Simulation summary

DFT (r2SCAN) gives TaVRuGa in F-43m a theoretical E_g (with SOC) of 0.00 eV.